Task: estimate the r2SCAN result for CsC2N5 (C2/c).
Answer: elastic modulus c46 0.9 GPa

Q: What does r2SCAN+rVV10 give for Sm3Au3Bi4 (I-43d)?
A: The elastic modulus c11 is 130 GPa, the elastic modulus c12 is 55.7 GPa and the elastic modulus c44 is 42.9 GPa.